Calculated properties

According to DFT (r2SCAN), O8 Pb1 Si1 Sn2 (space group No. 65) has a unit cell volume of 271.5 Å³ and a number of atoms in the cell of 24.

At the PET-OMat-S (machine-learned potential) level, Co6 Si6 Ti1 (space group No. 191) shows a cell volume V (13 atoms) of 152.7 Å³.

According to Hartree-Fock+SOC, Ca1 Cs2 S4 Zn2 (space group No. 12) has a cell volume (Z = 2) of 547.6 Å³.

At the DFT (r2SCAN) level, rammelsbergite (NiAs2) (space group Pnnm) shows a conventional cell volume of 97.46 Å³ and a number of atoms in the cell of 6.

According to hybrid DFT (HSE06), Bi1 I1 Sr2 (space group No. 166) has a unit cell volume (hexagonal axes, 12 atoms) of 498.0 Å³ and a volume per atom of 41.50 Å³.

At the PET-MAD-S 1.6+D3(BJ) (machine-learned potential) level, F3 I1 (space group No. 36) (remark: doubtful: it relaxed to a cell whose proportions differ from the given one's by over 8%) shows a cell volume (16 atoms) of 270.8 Å³.

At the r2SCAN+D3(BJ) level, In3Ga3AsN5 (space group Pm) shows a unit cell volume (Z = 2) of 369.6 Å³.

At the PET-OMat-S (machine-learned potential) level, P1 Sc2 Se1 (space group No. 59) shows a unit-cell volume of 157.9 Å³ and a number of formula units Z of 2.

According to r2SCAN+rVV10, La2 O2 Te1 (space group No. 139) has a unit-cell volume (10 atoms) of 221.2 Å³ and a volume per atom of 22.12 Å³.

According to rev-vdW-DF2, Mo1 Se4 Ta1 (space group No. 187) has a cell volume of 129.2 Å³ and a number of formula units Z of 1.

At the rev-vdW-DF2 level, Hg1 Li2 Se4 Si1 (space group No. 121) shows a cell volume V of 389.3 Å³ and a number of atoms in the cell of 16.

At the DFT (PBE) level, HoNiSb (space group F-43m) shows a volume of the conventional unit cell (Z = 4) of 254.4 Å³ and a volume per atom of 21.20 Å³.